At the MS-PBEl level, CaSe3 (space group Pc) shows a unit-cell volume (Z = 2) of 218.1 Å³.
According to OFR2, Al2VTi3C2 (space group P3m1) has a unit-cell volume (Z = 1) of 105.3 Å³ and a volume per atom of 13.17 Å³.
At the GGA-PBE level, In3AlGaN2As3 (space group Cm) shows a unit-cell volume of 415.6 Å³, a number of atoms in the cell of 20 and a volume per atom of 20.78 Å³.
At the r²SCAN level, Sc2La2O (space group P4/mmm) shows a cell volume of 120.8 Å³, a number of atoms in the cell of 5 and a volume per atom of 24.16 Å³.
At the MACE-MPA-0 (machine-learned potential) level, AuCs5Br4 (space group I4/mmm) shows a volume of the conventional unit cell (Z = 2) of 983.4 Å³.
According to r2SCANh, TiFe2MnO6 (space group R3) has a unit cell volume (hexagonal axes) of 308.7 Å³, a number of atoms in the cell of 30 and a volume per atom of 10.29 Å³.
According to r2SCAN+rVV10, RbBrCl4 (space group I4/mcm) has a unit-cell volume of 754.3 Å³ and a number of atoms in the cell of 24.
At the DFT-LDA level, MAX-phase GaTi2N shows a cell volume (8 atoms) of 98.56 Å³.
At the GGA-PBEsol level, MgLiTeI (space group P3m1) shows a unit cell volume of 119.2 Å³ and a number of atoms in the cell of 4.
At the r2SCAN+rVV10 level, Be2Cl3F (space group P-31m) shows a conventional cell volume of 229.9 Å³ and a number of atoms in the cell of 12.
At the GGA-PBE level, betaII-lithium manganese silicate shows a unit cell volume (16 atoms) of 172.3 Å³.
At the r²SCAN level, PdSmSb2 (space group P4/nmm) shows a unit cell volume of 194.6 Å³, a number of atoms in the cell of 8 and a volume per atom of 24.33 Å³.